{"formula": "ordered Mg0.2Cd0.4Hg0.4Te", "sg": "C2/m, no. 12", "xc": "GGA-PBEsol", "heat of formation [eV per atom]": -0.27}